Simulation summary

Ti₃Zn₃C (space group Fd-3m, No. 227)
functional: r2SCAN
3d-projected local density of states at the Fermi level per eV per titanium atom: 1.00
3d-projected local density of states at the Fermi level per eV per zinc atom: 0.014
2p-projected local density of states at the Fermi level per eV per carbon atom: 0.056

Ag₂InAlO₄ (space group P312, No. 149)
functional: r2SCAN
volume: 13 Å³/atom

vanadomalayaite (CaVSiO₅)
functional: r2SCAN+U
electron effective mass: 2.00 m₀

FrCeZnSe₃ (space group Cmcm, No. 63)
functional: r2SCAN+rVV10
calculated energy gap: 1.0 eV

La₄Al₃PtGe₄ (space group C2, No. 5)
functional: PET-OMAD-S (machine-learned potential)
enthalpy of formation: -0.8 eV atom⁻¹

Fe2Ge3O8 (space group P43212)
functional: r2SCAN+U
G: 44 GPa
Young's modulus: 121 GPa

Pt (space group Fm-3m), +2.25% biaxial strain in the (111) plane, other dimensions held
functional: r2SCAN+SOC
density of states within about 0.2 eV of the Fermi energy: 1.653 states/eV per atom
⟨vF⟩: 3.879 10⁵ m/s
polarization-averaged intraband plasma energy: 7.154 eV
ab-plane unscreened plasma frequency: 7.005 eV
c-axis Drude plasma frequency: 7.444 eV
direction-averaged ρλ: 4.649 10⁻¹⁶ Ω m²
expt.: unstrained Pt (Fm-3m): plasma energy = 6.6 eV (300 K, infrared Drude fit); unstrained Pt (fcc, Fm-3m): plasma energy = 5.15 eV (optical)

CaIrAs (space group Cmcm, No. 63)
functional: r2SCAN
resistivity × MFP, worst axis: 50.4 ×10⁻¹⁶ Ω m²